Formula, Space group, Functional, Result
CdInGaTe2S2, #1, PET-MAD-S 1.6 (machine-learned potential), unit cell volume (7 atoms) 203.8 Å³
RbCuO2, #47, r²SCAN+U, volume of the conventional unit cell (Z = 1) 62.84 Å³
Pt2Cu3Al3, #189, PBEsol, volume of the conventional unit cell (8 atoms) 110.8 Å³
PdNi3GeSi, #51, PBE, cell volume V (12 atoms) 151.3 Å³
Sc2AsP, #123, r²SCAN, unit-cell volume (4 atoms) 78.94 Å³
ZrSnF6, #13, PBE0, volume of the unit cell 241.0 Å³; number of atoms in the cell 16
Cs2KInBr4, I4/mmm, PBEsol, volume of the unit cell (Z = 2) 659.9 Å³
Y3GeSe2, C2/m, SevenNet-l3i5 (machine-learned potential), volume of the unit cell 299.1 Å³; number of formula units Z 2; volume per atom 24.92 Å³